Simulation summary

NbNi14Zn (space group No. 123) was studied in r2SCAN+rVV10, where its density of states within about 0.4 eV of the Fermi level equals 0.962 states/eV per atom, its spin polarisation near the Fermi level equals -66.34 % and its largest spin moment on one atom equals 0.982 μB.
Within DFT-HSE06, a zinc atom occupying a nickel lattice site (next to 4 B, 4 Fe and 7 Ni) in FeNi3B2 (space group No. 5) (doped with 16.7% zinc) is found to have a density of states within about 0.4 eV of the Fermi level of 0.249 states/eV per atom, a spin polarisation near the Fermi level of -15.15 %, a net spin moment of the cell of 5.245 μB and a largest spin moment on one atom of 2.840 μB.